First-principles data

K$_2$Li$_2$O$_4$Si [P$\bar{1}$] was studied in r2SCAN, where its effective mass of holes at an angle of 5° to [11$\bar{1}$] equals 1.9 mₑ and its effective mass of holes at an angle of 21° to [101] equals 6.6 mₑ.

Platinum on a lattice site (Pt$_{Si}$) in diamond cubic Si was studied in r2SCAN with HSE06 band edges, where its emission FWHM at 300 K for electron capture in charge state +1 equals 0.23 eV.